formula & space group & method & spin Hall conductivity (HSE06) [ħ/e S/cm] & σSH (HSE06, spin ∥ spin current) [ħ/e S/cm] \\
\hline
Sc3AsTe3 & P21/m & HSE06, intrinsic part, bands filled at 300 K & 73 & 50 \\
CsCl-type CaPd & Pm-3m & HSE06, intrinsic part, bands filled at 300 K & 98 & 0 \\